DFT results

formula, space group, method, result
trigonal PdAgLiF6, #163, r2SCAN meta-GGA, zz component of the Li electric-field-gradient tensor in its principal axis system -0.015 ×10²¹ V/m²; quadrupole asymmetry parameter for lithium 0.00; modulus of the lithium nuclear quadrupole coupling e²Qq/h 0.015 MHz; highest Li NQR frequency 0.007 MHz; zz component of the Ag electric-field-gradient tensor in its principal axis system -3.09 ×10²¹ V/m²; quadrupole asymmetry parameter for silver 0.00
tetragonal Pt4Ca2LiGe3, #115, r2SCAN meta-GGA, zz component of the Li electric-field-gradient tensor in its principal axis system 0.05 ×10²¹ V/m²; quadrupole asymmetry parameter for lithium 0.00; modulus of the lithium nuclear quadrupole coupling e²Qq/h 0.053 MHz; highest Li NQR frequency 0.027 MHz; zz component of the Ca electric-field-gradient tensor in its principal axis system 1.13 ×10²¹ V/m²; quadrupole asymmetry parameter for calcium 0.73
monoclinic InMnYTe3, #11, r²SCAN+rVV10, zz component of the Y electric-field-gradient tensor in its principal axis system 1.03 ×10²¹ V/m²; quadrupole asymmetry parameter for yttrium 0.23; zz component of the Mn electric-field-gradient tensor in its principal axis system 0.85 ×10²¹ V/m²; quadrupole asymmetry parameter for manganese 0.49; modulus of the manganese nuclear quadrupole coupling e²Qq/h 6.81 MHz; highest Mn NQR frequency 1.96 MHz
monoclinic C12H11Br4NO2, #4, r²SCAN+rVV10, zz component of the N electric-field-gradient tensor in its principal axis system -7.98 ×10²¹ V/m²; quadrupole asymmetry parameter for nitrogen 0.15; modulus of the nitrogen nuclear quadrupole coupling e²Qq/h 3.94 MHz; highest N NQR frequency 3.10 MHz
C10H6Cl4GaNSe2, P-1, r²SCAN+rVV10, zz component of the N electric-field-gradient tensor in its principal axis system -7.57 ×10²¹ V/m²; quadrupole asymmetry parameter for nitrogen 0.17; modulus of the nitrogen nuclear quadrupole coupling e²Qq/h 3.74 MHz; highest N NQR frequency 2.96 MHz; zz component of the Ga electric-field-gradient tensor in its principal axis system -1.94 ×10²¹ V/m²; quadrupole asymmetry parameter for gallium 0.39
triclinic C24H24MnN6O10, #2, r²SCAN+rVV10, zz component of the Mn electric-field-gradient tensor in its principal axis system 5.92 ×10²¹ V/m²; quadrupole asymmetry parameter for manganese 0.74; modulus of the manganese nuclear quadrupole coupling e²Qq/h 47.2 MHz; highest Mn NQR frequency 13.0 MHz
triclinic C15H11Cl2NOS, #2, r²SCAN+rVV10, zz component of the O electric-field-gradient tensor in its principal axis system -14.6 ×10²¹ V/m²; quadrupole asymmetry parameter for oxygen 0.18; modulus of the oxygen nuclear quadrupole coupling e²Qq/h 9.05 MHz; highest O NQR frequency 2.70 MHz; zz component of the N electric-field-gradient tensor in its principal axis system -8.64 ×10²¹ V/m²; quadrupole asymmetry parameter for nitrogen 0.14
hexagonal Sn6Ta6Zr, #191, r2SCAN meta-GGA, zz component of the Zr electric-field-gradient tensor in its principal axis system -3.76 ×10²¹ V/m²; quadrupole asymmetry parameter for zirconium 0.00; modulus of the zirconium nuclear quadrupole coupling e²Qq/h 16.0 MHz; highest Zr NQR frequency 4.80 MHz; zz component of the Ta electric-field-gradient tensor in its principal axis system -35.2 ×10²¹ V/m²; quadrupole asymmetry parameter for tantalum 0.81
tetragonal Pd5MnP, #123, r2SCAN meta-GGA, zz component of the Mn electric-field-gradient tensor in its principal axis system -0.13 ×10²¹ V/m²; quadrupole asymmetry parameter for manganese 0.00; modulus of the manganese nuclear quadrupole coupling e²Qq/h 0.998 MHz; highest Mn NQR frequency 0.299 MHz; zz component of the P electric-field-gradient tensor in its principal axis system 0.57 ×10²¹ V/m²; quadrupole asymmetry parameter for phosphorus 0.00
hexagonal CoRaO3, #194, r²SCAN+U, zz component of the Ra electric-field-gradient tensor in its principal axis system 26.1 ×10²¹ V/m²; quadrupole asymmetry parameter for radium 0.24; zz component of the Co electric-field-gradient tensor in its principal axis system -12.5 ×10²¹ V/m²; quadrupole asymmetry parameter for cobalt 1; modulus of the cobalt nuclear quadrupole coupling e²Qq/h 127 MHz; highest Co NQR frequency 24.3 MHz
cubic perovskite CaRbH3, -, r2SCAN meta-GGA, zz component of the Rb electric-field-gradient tensor in its principal axis system 0.00 ×10²¹ V/m²; zz component of the Ca electric-field-gradient tensor in its principal axis system 0.00 ×10²¹ V/m²; zz component of the H electric-field-gradient tensor in its principal axis system 0.42 ×10²¹ V/m²; quadrupole asymmetry parameter for hydrogen 0.00; modulus of the hydrogen nuclear quadrupole coupling e²Qq/h 0.029 MHz; highest H NQR frequency 0.022 MHz
Fe2CoNiN, P4/mmm, r2SCAN meta-GGA, zz component of the Ni electric-field-gradient tensor in its principal axis system 1.93 ×10²¹ V/m²; quadrupole asymmetry parameter for nickel 0.00; modulus of the nickel nuclear quadrupole coupling e²Qq/h 7.55 MHz; highest Ni NQR frequency 3.77 MHz; zz component of the N electric-field-gradient tensor in its principal axis system 0.10 ×10²¹ V/m²; quadrupole asymmetry parameter for nitrogen 0.00